First-principles data

tetragonal Ir2SnB2 (I4/mmm) by OFR2 => unit cell volume (10 atoms) 128.8 Å³
orthorhombic V11Ni (Immm) by DFT-r2SCAN => conventional cell volume (Z = 2) 310.8 Å³, volume per atom 12.95 Å³
tetragonal Nb2MoAu2 (I4/mmm) by MACE-MPA-0 (machine-learned potential) => cell volume V 174.0 Å³, number of atoms in the cell 10
ZrAl2B28 (P1) by DFT-r2SCAN => conventional cell volume 488.6 Å³, number of formula units Z 2
trigonal LaYRu3Ir (P-3m1) by DFT-PBE => unit cell volume (12 atoms) 222.6 Å³
rhombohedral MnAs2Se4 (R-3m) by r²SCAN+rVV10 => volume of the conventional unit cell (hexagonal axes) 470.6 Å³, number of formula units Z 3
cubic Ir2ZrGa (Fm-3m) by DFT-r2SCAN => unit cell volume (16 atoms) 256.0 Å³, volume per atom 16.00 Å³
cubic Laves phase MgCu2 by DFT-r2SCAN => conventional cell volume 337.2 Å³, number of atoms in the cell 24